crystal  space group  method  remark  result
As2Ge3P  C2/m  HSE06 + spin-orbit coupling  -  intrinsic electron or hole concentration at 600 K 4.8e+15 cm^-3; intrinsic electron or hole concentration at 900 K 2.4e+17 cm^-3
F6GaKPb  P312  r²SCAN shifted to the HSE06 gap  -  refractive index perpendicular to the c axis at 589 nm 1.54; refractive index at 589 nm for light polarized along c 1.50
HLaOSe  P21/m  r2SCAN  -  energy above the convex hull 0.0 meV/atom; atomization energy per atom 5.13 eV per atom; density ρ 4.93 g/cc
Cd3Cl8Cu  C2/m  r²SCAN+rVV10  -  energy above the convex hull 30 meV/atom; atomization energy per atom 2.79 eV per atom; density ρ 4.00 g/cc
Mo3Ru5  P4/mmm  PBEsol  doubtful  near-Fermi-level density of states (DOS, window half-width ≈ 0.2 eV) 1.123 states/eV per atom
N2NiSe2  C2/m  HSE06 + spin-orbit coupling  -  σ/τ (undoped, 300 K) 0.024 ×10¹⁸ per Ω m s; σ/τ (undoped, 600 K) 1.0 ×10¹⁸ per Ω m s; σ/τ (undoped, 900 K) 4.0 ×10¹⁸ per Ω m s
Re2Si  Fddd  r2SCAN  -  total magnetic moment per atom 0.0 μB/atom
BaBi2LaNi2  P-3m1  HSE06  -  lowest optical phonon frequency at Γ (imaginary shown as negative) 54.62 cm⁻¹